* HfWGa in Imma: PBEsol mean density of states in a window of roughly ±0.2 eV centred on EF 0.640 states/eV per atom, G_VRH 96.59 GPa, modulus of elasticity (Hill average) 246.6 GPa, intraband plasma frequency ωp (isotropic average) 4.214 eV, (ρλ)_avg over directions 12.95 10⁻¹⁶ Ω m², Poisson's ratio νH in the Hill approximation 0.276
* La2NiZn in P2_1/m: r²SCAN Zn quadrupolar coupling magnitude 20.2 MHz, highest nuclear quadrupole resonance frequency of zinc 5.74 MHz